formula, space group, functional, result
Mn3(PO4)2, P21/c, r2SCAN+U, conventional cell volume 314.1 Å³; number of formula units Z 2; volume per atom 12.08 Å³
4H-Ge, -, MACE-MPA-0 (machine-learned potential), unit cell volume 188.0 Å³; number of atoms in the cell 8